Ag2CuPuO6 [C2/m] by r2SCAN+U → E_hull 70 meV per atom, N(EF) 0.28 per eV per atom, bare Sommerfeld coefficient 6.6 mJ/(mol K²), ρ 7.81 g/cc, ΔHf (incl. SOC) -1.344 eV per atom
Ti2CoRh [P4/mmm] by DFT (r2SCAN) → E_hull 0.0 meV per atom, E_coh 5.50 eV per atom, N(EF) 0.64 per eV per atom, bare Sommerfeld coefficient 6.04 mJ/(mol K²), ρ 7.61 g/cc
Al2GaB28 [P1, triclinic] by DFT (r2SCAN) → E_hull 7 meV per atom, E_coh 5.93 eV per atom, N(EF) 0.03 per eV per atom, bare Sommerfeld coefficient 2.2 mJ/(mol K²), ρ 2.90 g/cc
SrMo2O11Se2 [P-1, triclinic] by r2SCAN+rVV10 → 50 K vibrational entropy 29 J/(mol K), 100 K vibrational entropy 96 J/(mol K), 200 K vibrational entropy 227 J/(mol K), 298 K vibrational entropy 336 J/(mol K), 600 K vibrational entropy 570 J/(mol K), 1000 K vibrational entropy 760 J/(mol K)
Zr3Ti3Sn2Si [P-62m] by DFT (r2SCAN) → E_hull 0.0 meV per atom, E_coh 5.38 eV per atom, N(EF) 0.53 per eV per atom, bare Sommerfeld coefficient 11.34 mJ/(mol K²), ρ 6.36 g/cc, ΔHf (incl. SOC) -0.675 eV per atom
indium(I) chloride (InCl) [I-42m, tetragonal] by r2SCAN+rVV10, harmonic, at constant volume → lattice specific heat at 298 K in the harmonic approximation (r2SCAN) 49.0 J/(mol K) [lab value: InCl (P213): heat capacity = 51.5 J/(mol K) (298 K)]
a-Si0.64Zr0.17Ca0.1Al0.09O1.172N0.456 by r2SCAN+rVV10 (remark: a learned potential made the glass) → phonon entropy at room temperature 1.76 k_B per atom, zero-point energy per atom 95.0 meV per atom
Al2GaAg5 [Immm, orthorhombic] by DFT (r2SCAN) → E_hull 94 meV per atom, E_coh 3.01 eV per atom, N(EF) 0.28 per eV per atom, bare Sommerfeld coefficient 5.36 mJ/(mol K²), ρ 8.03 g/cc
B1 calcium oxide (CaO) by DFT (LDA) → orientation-averaged linear thermal expansion coefficient αL(300 K) 10.56 ×10⁻⁶ K⁻¹, Gruneisen gamma at room temperature 1.550, constant-pressure heat capacity (Cp) at room temperature 42.22 J/(mol K), absolute entropy at 298.15 K 38.46 J/(mol K) [lab value: linear thermal expansion coefficient = 13.8 10⁻⁶/K (rock salt), Grüneisen parameter = 1.19 (lime, 298 K), heat capacity = 42.8 J/(mol K), standard entropy = 39.75 J/(mol K)]
FeLa3C3 [Cmcm, orthorhombic], (001) slab, t_film = 5.4 Å by PBEsol+DMFT → Sommerfeld coefficient γ 22.043 mJ/(mol K²)
Ga2Ir3Sr [P6/mmm, hexagonal] by DFT (r2SCAN) → E_hull 12 meV per atom, E_coh 5.36 eV per atom, N(EF) 0.55 per eV per atom, bare Sommerfeld coefficient 7.74 mJ/(mol K²), ρ 12.55 g/cc, ΔHf (incl. SOC) -0.534 eV per atom
Ni3Sb4 [C2/m, monoclinic], under 5 GPa by PBEsol+DMFT → Sommerfeld coefficient γ 8.295 mJ/(mol K²)